CuAlTeSe (Pnma)
functional: PBE
total magnetic moment: 0.00 μB/formula unit

FeSc2CrN4 (C2)
functional: HSE06+D3
total magnetic moment: 0.00 μB/formula unit

CuMgAuO2 (P21/c)
functional: r2SCAN
total magnetic moment: 0.00 μB/formula unit

ZrCrP (P-62m)
functional: r2SCAN
total magnetic moment: 2.23 μB/formula unit

GaCoMg (#107)
functional: r2SCAN
remark: other calculations of this phase find no net moment
total magnetic moment: 0.68 μB/formula unit

Mn24Si8O32BrF15 (P1)
functional: r2SCAN+U
total magnetic moment: 0.00 μB/formula unit

TaMg2O4 (#58)
functional: r2SCAN
total magnetic moment: 0.00 μB/formula unit

Hg2VO4 (P21/c)
functional: r2SCAN+U
total magnetic moment: 0.00 μB/formula unit

CuAu2Ti (#99)
functional: PBEsol
remark: another spin order may be lower
total magnetic moment: 0.57 μB/formula unit

RbCuO (I4/mmm)
functional: r2SCAN+rVV10
total magnetic moment: 0.00 μB/formula unit

MnBiPbO4 (#4)
functional: r2SCAN+U
total magnetic moment: 4.00 μB/formula unit

Ni3Fe (#65)
functional: r2SCAN
total magnetic moment: 5.13 μB/formula unit